Computed values

tetragonal SmPd4Au5 (P4/m, No. 83) by r²SCAN → density 14.91 g/cm³, energy above competing phases 38 meV/atom, states at Fermi level 0.30 per eV per atom
Sc$_{2}$Ti$_{2}$O$_{7}$ (Fd$\bar{3}$m) by r²SCAN → density 4.20 g/cm³, cohesive energy 6.88 eV/atom
Lu$_{3}$GaO$_{6}$ (Ia$\bar{3}$) by r2SCAN+U → density 8.91 g/cm³
SrZn$_{2}$As$_{2}$ (P$\bar{3}$m1) by r²SCAN → density 5.47 g/cm³, energy above competing phases -91 meV/atom, cohesive energy 2.91 eV/atom
Mo$_{3}$Tc$_{4}$Ge (Im$\bar{3}$m) by PBEsol → density 10.79 g/cm³, energy above competing phases 112 meV/atom, states at Fermi level 0.79 per eV per atom
Ba$_{4}$Bi$_{2}$O (I4/mmm) by r2SCAN+rVV10 → density 6.32 g/cm³, energy above competing phases -56 meV/atom, cohesive energy 4.12 eV/atom
Ga$_{7}$N$_{5}$P$_{2}$ (R3m) by r²SCAN → density 5.374 g/cm³, mean distance to the nearest neighbour 2.002 Å, lattice constant a 3.364 Å, lattice constant c 58.65 Å, mean distance from the Ga site to its first shell of neighbours 2.011 Å
Fe$_{2}$PdS$_{4}$ (C2/c) by r2SCAN+rVV10 → density 4.13 g/cm³, energy above competing phases 106 meV/atom, cohesive energy 4.23 eV/atom
CsCdInF$_{6}$ (Imma) by r²SCAN → density 4.53 g/cm³, energy above competing phases 26 meV/atom, cohesive energy 3.82 eV/atom
Na2MgGeTe4 (I-42m) by r²SCAN → density 4.50 g/cm³, energy above competing phases 34 meV/atom, cohesive energy 2.83 eV/atom
Rb$_{2}$Sb$_{2}$TeSe$_{3}$ (P1) by r²SCAN → density 4.143 g/cm³, mean distance to the nearest neighbour 2.820 Å, lattice constant a 6.847 Å, lattice constant b 7.180 Å, lattice constant c 7.374 Å, mean distance from the Te site to its first shell of neighbours 2.812 Å
LiPd$_{2}$Pb (Fm$\bar{3}$m) by r²SCAN → density 10.7 g/cm³
Bi$_{2}$GaSnTe$_{6}$ (R$\bar{3}$m) by r2SCAN+rVV10 → density 7.32 g/cm³, energy above competing phases 112 meV/atom, cohesive energy 2.84 eV/atom, states at Fermi level 0.59 per eV per atom
La2AlWN5 (P21/m) by r²SCAN → density 6.35 g/cm³, energy above competing phases 180 meV/atom, cohesive energy 6.10 eV/atom
LiCa$_{2}$NiN$_{2}$ (Pmmm) by r²SCAN → density 3.18 g/cm³, energy above competing phases -6 meV/atom, cohesive energy 4.10 eV/atom
MoHg$_{6}$P$_{13}$Te (P$\bar{3}$) by r2SCAN+rVV10 → density 6.80 g/cm³, energy above competing phases 251 meV/atom, cohesive energy 2.67 eV/atom, states at Fermi level 0.28 per eV per atom
TiV$_{2}$Au (Ama2) by r²SCAN → density 9.47 g/cm³
Ba$_{3}$FeWN$_{5}$ (Pnma) by r²SCAN → density 5.78 g/cm³, energy above competing phases 156 meV/atom, cohesive energy 5.05 eV/atom
CaCuGe$_{2}$O$_{6}$ (C2/c) by r2SCAN+U → density 4.79 g/cm³, energy above competing phases 34 meV/atom
amorphous Hf$_{0.5}$Zr$_{0.5}$O$_{1.33}$N$_{0.44}$ by r2SCAN+rVV10 (remark: a learned potential made the glass) → density 7.673 g/cm³, Young's modulus 135 GPa, mean coordination of the cations 6.15, mean bond length 2.133 Å, formation energy -3.16 eV/atom
Ga$_{5}$AlAs$_{4}$Sb$_{2}$ (Pmm2) by r²SCAN → density 5.145 g/cm³, mean distance to the nearest neighbour 2.494 Å, lattice constant a 4.121 Å, lattice constant b 12.38 Å, lattice constant c 5.815 Å, mean distance from the As site to its 4 nearest neighbours 2.482 Å
V2AgAl (P4/nmm) by r²SCAN → density 6.53 g/cm³, cohesive energy 4.15 eV/atom, states at Fermi level 0.14 per eV per atom
SrPr$_{4}$Sn$_{15}$C (P4/mmm), non-spin-polarized by r²SCAN → density 7.30 g/cm³, states at Fermi level 0.384 per eV per atom
NaCaP$_{3}$O$_{9}$ (P$\bar{1}$) by r2SCAN+rVV10 → density 2.91 g/cm³, energy above competing phases -1 meV/atom, cohesive energy 5.49 eV/atom [lab value: density 2.865 g/cm³ (triclinic, crystalline polyphosphate fibre)]
SrTe3O8 (P42/m) by r²SCAN → density 6.21 g/cm³, energy above competing phases -26 meV/atom, cohesive energy 4.15 eV/atom
RePt$_{8}$Ga$_{7}$Sn$_{8}$ (F$\bar{4}$3m), non-spin-polarized by r²SCAN → density 11.10 g/cm³, cohesive energy 4.56 eV/atom, states at Fermi level 0.303 per eV per atom
Ca$_{2}$MgMn$_{2}$P$_{2}$O$_{2}$ (I4/mmm) by r²SCAN → density 3.71 g/cm³, energy above competing phases 41 meV/atom, cohesive energy 4.65 eV/atom
Ba2PtGe3 (P6/mmm) by r²SCAN → density 7.00 g/cm³, energy above competing phases 15 meV/atom, cohesive energy 4.38 eV/atom, states at Fermi level 0.40 per eV per atom
Cr2Ru (Fd-3m) by r²SCAN → density 9.40 g/cm³, energy above competing phases 218 meV/atom, cohesive energy 4.21 eV/atom, states at Fermi level 0.77 per eV per atom
Rh$_{5}$Ge$_{3}$ (Pbam) by r²SCAN → density 10.72 g/cm³, energy above competing phases 25 meV/atom, cohesive energy 5.33 eV/atom, states at Fermi level 0.61 per eV per atom [lab value: density 11.6 g/cm³ (orthorhombic, pycnometric)]
ikunolite (Bi$_{4}$S$_{3}$) by optB86b-vdW → density 7.83 g/cm³, states at Fermi level 0.16 per eV per atom [lab value: density 7.97 g/cm³ (ikunolite, natural mineral, about 8% of S replaced by Se, X-ray cell)]
CdBe$_{2}$S$_{3}$ (Cmc2$_{1}$) by r2SCAN+rVV10 → density 3.65 g/cm³, energy above competing phases 22 meV/atom, cohesive energy 4.12 eV/atom